SrNi5B2 in Immm
functional: r²SCAN
DOS at the Fermi level: 0.37 per eV per atom

YbCd3O4 in Cmmm
functional: r²SCAN
DOS at the Fermi level: 0.60 per eV per atom